Simulation summary

V$_{3}$Al (Cmcm) by DFT (r2SCAN) -> density ρ 5.451 g/cm3, average nearest-neighbor distance 2.568 Å, a 5.847 Å, b-axis length 8.787 Å, c-axis length 4.265 Å, shortest V nearest-neighbor distance 2.564 Å
AlNbO4 (F-43m) by rSCAN -> calculated direct gap E$_{g}$,dir 5.630 eV
Na$_{5}$AsS$_{4}$Br$_{2}$(100) (Amm2) by r²SCAN+rVV10 (remark: perhaps lowered by a distortion) -> γ$_{surf}$ 0.33 J/m^2
famatinite Cu$_{3}$SbS$_{4}$, uniaxially strained by -1% along [100] by mBEEF -> density of states N(E) averaged over approximately E$_{F}$ ± 0.2 eV 0.153 states/eV per atom
CaSeF$_{6}$ (R$\bar{3}$), hole carriers by HSE06 + spin-orbit coupling -> Seebeck coefficient S at T = 300 K and doping concentration 1e+18 cm⁻³ 707 uV/K, Seebeck coefficient S at T = 300 K and doping concentration 1e+19 cm⁻³ 509 uV/K, Seebeck coefficient S at T = 300 K and doping concentration 1e+20 cm⁻³ 319 uV/K, Seebeck coefficient S at T = 300 K and doping concentration 1e+21 cm⁻³ 155 uV/K
Rb$_{2}$CeNi$_{3}$S$_{6}$ (Fmmm) by DFT (r2SCAN) -> centroid of the occupied Ni 3d PDOS (E$_{VBM}$ = 0) -1.45 eV, electron occupation of the 3p subshell per sulfur atom 4.7, centroid of the occupied S 3p PDOS (E$_{VBM}$ = 0) -2.97 eV
YCoC$_{2}$ (Amm2) by DFT-PBEsol -> volume per atom 11.7 Å^3/atom
Zn$_{5}$Se$_{4}$S (R3m), point defect Se$_\text{S}$, under the most favorable growth conditions for the defect by r²SCAN with HSE06 band edges (remark: Its formation energy is below zero at every Fermi level, so either the crystal takes up this defect in bulk, or a competing phase that would limit it isn't listed) -> defect formation enthalpy with the Fermi energy at midgap -0.14 eV
ZnBeGeSiN$_{4}$ (Pmn2$_{1}$) by a search for surface states (r²SCAN) -> calculated combined extension of occupied and unoccupied surface states into the gap 0.49 eV, calculated energy by which filled surface states extend into the bandgap 0.12 eV, calculated extension of empty surface states into the gap from the conduction band edge 0.36 eV
geversite (PtSb$_{2}$) by r²SCAN+rVV10 -> rigidity modulus 71 GPa, Young's modulus E 180 GPa
Ba$_{3}$(VO)$_{2}$(PO$_{4}$)$_{4}$ (P$\bar{1}$), point defect O$_\text{i}$, host decomposition products as atomic reservoirs by r²SCAN with HSE06 band edges -> defect formation enthalpy with the Fermi energy at midgap 2.73 eV
LaFClI (R3m), biaxial ε$_{∥}$ = +1.5%, (0001) plane by PET-MAD-S 1.6+D3(BJ) (machine-learned potential) -> lowest Γ-point phonon frequency excluding acoustic modes (imaginary reported as negative) 76.76 cm⁻¹
Sc$_{5}$Sb$_{4}$Te (I4/m) by SOGGA -> E$_{f}$ -1.03 eV per atom
ZrSi$_{2}$(010)/t-ZrO$_{2}$(001) by r²SCAN+rVV10 -> shortest nearest-neighbor distance across the interface 2.11 Å, interface dipole potential step ΔV -0.28 eV
U$_{4}$Os$_{7}$Be$_{6}$ (Im$\bar{3}$m) by DFT (r2SCAN) -> largest atomic magnetic moment 0.83 μ_B, net magnetization 0.17 T, magnitude of the spin polarisation P at the Fermi energy 42 %, energy of the lowest non-ferromagnetic order relative to the ferromagnetic state 13 meV per magnetic atom
AsSbOS$_{2}$ (P4/nmm) by HSE06+D3(BJ) -> lowest Γ-point phonon frequency excluding acoustic modes (imaginary reported as negative) -247.7 cm⁻¹
monoclinic Ga$_{2}$O$_{3}$, Zr$_\text{Ga}$–Cl$_\text{O}$ complex by hybrid DFT (HSE06) -> binding energy (Fermi level at the host's own trapped hole's level, positive means attraction) -0.80 eV, binding energy (E$_{F}$ at midgap, positive means attraction) -0.80 eV, binding energy (E$_{F}$ at the CBM, positive means attraction) -0.80 eV, binding energy (neutral defects, positive means attraction) -0.80 eV
GeP (Cmc2$_{1}$) by r²SCAN+D3(BJ) -> density ρ 3.956 g/cm3, average nearest-neighbor distance 2.334 Å, a 3.617 Å, b-axis length 21.26 Å, c-axis length 13.57 Å, average nearest-neighbor distance at the 4-coordinate Ge site 2.369 Å; vs experiment: GeP (tetragonal high-pressure phase (distorted NaCl), quenched, I4mm): density 4.9 g/cm³ (X-ray density)
SrCaPt$_{2}$Al$_{6}$ (Amm2) by PET-OMat-S (machine-learned potential) -> volume per atom 20.5 Å^3/atom
Ba$_{5}$Ga$_{2}$Al$_{3}$Ge (P$\bar{6}$m2) by DFT (r2SCAN) -> electron occupation of the 5p subshell per barium atom 5.9, occupied Ba 5p band centre relative to E$_{F}$ -13.99 eV, electron occupation of the 4s subshell per gallium atom 1.4, occupied Ga 4s band centre relative to E$_{F}$ -5.63 eV, electron occupation of the 4p subshell per gallium atom 2.9, occupied Ga 4p band centre relative to E$_{F}$ -1.75 eV
Hf$_{3}$Zr$_{3}$NiSb$_{2}$ (P31m) by PBEsol+DMFT -> largest long-lived d-shell local moment in the paramagnetic state 0.045 μ_B, maximum short-time (τ = 0) d-shell moment 1.082 μ_B
MgV$_{3}$O$_{8}$ (P2$_{1}$/c) by r²SCAN+U -> calculated energy gap 1.61 eV
Y2Fe2Ir3B4 (Fmmm) by DFT (r2SCAN) -> magnetic moment 0.00 μB/atom
Ga$_{4}$Se$_{3}$S (Pmn2$_{1}$), point defect V$_\text{Se}^{0}$ (site 2 of 3), 32-site supercell, all Δμ = 0 relative to the elemental phases by HSE06+D3(BJ) (remark: doubtful: it includes the strain energy of another functional's geometry) -> formation energy 3.41 eV